DFT results

When Mg₄PdAu₂ (space group R-3m) is calculated with DFT (r2SCAN), the elastic stiffness C11 is 127 GPa, the elastic stiffness C12 is 61.3 GPa, the elastic stiffness C13 is 52.2 GPa, the elastic stiffness C33 is 124 GPa, the elastic stiffness C44 is 37.4 GPa and the elastic stiffness C14 is -2.3 GPa.

We ran DFT (r2SCAN) on Tl4UO2(CO3)3 (space group C2/c) and found that its elastic stiffness C44 is 9.2 GPa, its elastic stiffness C55 is 9.3 GPa, its elastic stiffness C66 is 7.6 GPa, its elastic stiffness C15 is -1.4 GPa, its elastic stiffness C25 is -5.0 GPa and its elastic stiffness C35 is -2.6 GPa.

When ZnNiRhO₄ (space group Imma) is calculated with r2SCAN+U, the elastic stiffness C44 is 75.9 GPa, the elastic stiffness C55 is 69.6 GPa and the elastic stiffness C66 is 43.2 GPa.

When K2Be2Si3O9 (space group P21/c) is calculated with DFT (r2SCAN), the elastic stiffness C44 is 62.4 GPa, the elastic stiffness C55 is 45.7 GPa, the elastic stiffness C66 is 51.3 GPa, the elastic stiffness C15 is -19.2 GPa, the elastic stiffness C25 is 1.0 GPa and the elastic stiffness C35 is -6.2 GPa.